Computed values

krausite (KFe(SO4)2·H2O)
functional: r²SCAN+U
one-dimensional r.m.s. amplitude of vibration of potassium atoms at 0 K: 0.065 Å
one-dimensional r.m.s. amplitude of vibration of iron atoms at 0 K: 0.043 Å
one-dimensional r.m.s. amplitude of vibration of hydrogen atoms at 0 K: 0.159 Å
one-dimensional r.m.s. amplitude of vibration of sulfur atoms at 0 K: 0.044 Å
one-dimensional r.m.s. amplitude of vibration of oxygen atoms at 0 K: 0.067 Å

SrAgO2 (space group P4/mmm, #123), under uniaxial strain of -0.8% in the [001] direction
functional: BEEF-vdW
lowest zone-center optical phonon frequency (negative if imaginary): 78.26 cm-1

CsCuCl2 (space group R-3m)
functional: r²SCAN+rVV10
m_h* (ab plane): 26 m0
hole eff. mass (c direction): 6.8 m0

Fe3Co (space group P4/mmm, #123), double counting: fixed, kelvin: 600
functional: r²SCAN+DMFT at 600 K with a fixed double counting
paramagnetic PF (DMFT, 600 K): 0.0 μW/(cm K²)

Zr6TaZn5 (space group Immm)
functional: r²SCAN
average volume per atom: 18.8 Å^3/atom

Ca3IrO6 (space group P21/c)
functional: r²SCAN
E above hull: 0.0 meV per atom
cohesive energy of the solid: 5.40 eV/atom
ρ_calc: 5.31 g/cm^3
E_form (SOC): -2.371 eV/atom

LiAm(CO3)2 (space group C2/c, #15)
functional: HSE06
calculated band-gap energy: 3.38 eV

Cs3YF7 (space group Cm, #8)
functional: HSE06
maximum absolute local magnetic moment on F (atomic-sphere integration): 0.48 Bohr magnetons